Simulation summary

Task: estimate the r2SCAN+U shifted to the HSE06 gap result for SrHfVO5 (#15).
Answer: theoretical offset of the absorption onset above the band gap 0.33 eV, energy at which direct absorption first reaches 10 per micrometre 5.46 eV, direct optical absorption coefficient α at λ = 589 nm 0.00 per μm and ideal solar cell efficiency η (thickness L = 0.5 μm, direct absorption) 5.6 %